Computed values

Task: estimate the r²SCAN result for Li4Hg3Bi [I4/mmm, tetragonal].
Answer: volume of the conventional unit cell 316.3 Å³ and number of formula units Z 2

Task: estimate the r²SCAN result for Rb2Tl4O7 [P-31m, trigonal].
Answer: volume of the conventional unit cell 224.4 Å³ and number of atoms in the cell 13

Q: What does r²SCAN give for Nb3Se4 [P63/m]?
A: The volume of the conventional unit cell is 308.3 Å³ and the number of atoms in the cell is 14.

Q: What does RPBE give for L12 Fe3Pt [Pm-3m]?
A: The volume of the conventional unit cell (Z = 1) is 53.80 Å³ and the volume per atom is 13.45 Å³.

Q: What does PBEsol give for Cu2GaAlS4 [I-4, tetragonal]?
A: The volume of the conventional unit cell (16 atoms) is 290.9 Å³ and the volume per atom is 18.18 Å³.

Task: estimate the optPBE-vdW result for SrRu2Ge2 [I4/mmm, tetragonal].
Answer: volume of the conventional unit cell (Z = 2) 197.3 Å³

Q: What does PBE give for chalcopyrite CuAlS2 [I-42d]?
A: The volume of the conventional unit cell is 301.4 Å³ and the number of formula units Z is 4.

Task: estimate the HSE06 result for Sc6Zn2CS [C2/m].
Answer: volume of the conventional unit cell (20 atoms) 384.2 Å³

Task: estimate the r2SCAN+rVV10 result for PtSb2(PO4)2(P2O7)2 [R-3, rhombohedral].
Answer: volume of the conventional unit cell (hexagonal axes, Z = 3) 1168 Å³

Task: estimate the r²SCAN result for Sr2ZnOsO6 [P21/c, monoclinic].
Answer: volume of the conventional unit cell 247.2 Å³ and number of formula units Z 2

Task: estimate the r2SCANh result for LuBiO3 [P21/m, monoclinic].
Answer: volume of the conventional unit cell (10 atoms) 139.7 Å³

Task: estimate the LDA result for SnSe2 [R-3m, rhombohedral].
Answer: volume of the conventional unit cell (hexagonal axes, 18 atoms) 448.1 Å³

Q: What does r²SCAN give for Co3BeAl2 [P-3m1, trigonal]?
A: The volume of the conventional unit cell (6 atoms) is 62.58 Å³.

Q: What does r²SCAN give for MgNiIn5 [P4/mmm]?
A: The volume of the conventional unit cell is 154.3 Å³ and the number of atoms in the cell is 7.

Q: What does MACE-MPA-0 (machine-learned potential) give for HfNb2NiSi4 [Pm, monoclinic]?
A: The volume of the conventional unit cell is 119.8 Å³, the number of atoms in the cell is 8 and the volume per atom is 14.98 Å³.

Task: estimate the r²SCAN result for Li3Ni2Al3O8 [R-3m, rhombohedral].
Answer: volume of the conventional unit cell (hexagonal axes, Z = 3) 399.8 Å³ and volume per atom 8.330 Å³

Q: What does r²SCAN give for Al2B3N5 [Imm2, orthorhombic]?
A: The volume of the conventional unit cell (20 atoms) is 151.5 Å³.

Task: estimate the r²SCAN result for V4CrB4 [I4/mmm, tetragonal].
Answer: volume of the conventional unit cell 170.1 Å³ and number of atoms in the cell 18

Task: estimate the optB86b-vdW result for IrTe2Br [Cmcm, orthorhombic].
Answer: volume of the conventional unit cell 444.2 Å³ and number of formula units Z 4

Task: estimate the HSE06 result for Sr2LuTa3O11 [R-3c, rhombohedral].
Answer: volume of the conventional unit cell (hexagonal axes) 1286 Å³ and number of atoms in the cell 102

Q: What does MS1 give for AuF3 [P6322, hexagonal]?
A: The volume of the conventional unit cell is 117.9 Å³ and the number of atoms in the cell is 8.

Task: estimate the MACE-MPA-0+D3(BJ) (machine-learned potential) result for MgSnN2O8 [C2/m, monoclinic].
Answer: volume of the conventional unit cell (24 atoms) 254.9 Å³

Q: What does PBEsol give for NaH6SeO6F [R3, rhombohedral]?
A: The volume of the conventional unit cell (hexagonal axes) is 387.0 Å³, the number of formula units Z is 3 and the volume per atom is 8.600 Å³.

Q: What does r²SCAN give for Sc11Ga20WO48 [F222, orthorhombic]?
A: The volume of the conventional unit cell is 3405 Å³ and the number of formula units Z is 4.

Q: What does PBE+U give for AgFe5O8 [Pmna, orthorhombic]?
A: The volume of the conventional unit cell (28 atoms) is 320.9 Å³.

Q: What does PET-MAD-S 1.6 (machine-learned potential) give for Na2ClF [P4/mmm, tetragonal]?
A: The volume of the conventional unit cell (4 atoms) is 71.42 Å³ and the volume per atom is 17.85 Å³.

Q: What does r²SCAN give for Ba4Rh2AgAuN2 [I4/mmm, tetragonal]?
A: The volume of the conventional unit cell is 502.8 Å³ and the number of formula units Z is 2.

Task: estimate the r²SCAN result for Ag2HgSiS4 [I-42m, tetragonal].
Answer: volume of the conventional unit cell (Z = 2) 358.6 Å³

Q: What does r2SCAN+rVV10 give for Y4As2Te3 [P-3m1, trigonal]?
A: The volume of the conventional unit cell is 267.7 Å³ and the number of atoms in the cell is 9.

Task: estimate the SevenNet-0+D3(BJ) (machine-learned potential) result for Zn2TiSnO6 [R3, rhombohedral].
Answer: volume of the conventional unit cell (hexagonal axes, 30 atoms) 332.0 Å³

Q: What does MACE-MPA-0 (machine-learned potential) give for CaLaTa2O6 [Fm-3m, cubic]?
A: The volume of the conventional unit cell is 529.3 Å³ and the number of atoms in the cell is 40.

Q: What does PET-OMat-S (machine-learned potential) give for HfTa3Si4 [Pmm2, orthorhombic]?
A: The volume of the conventional unit cell (8 atoms) is 132.4 Å³.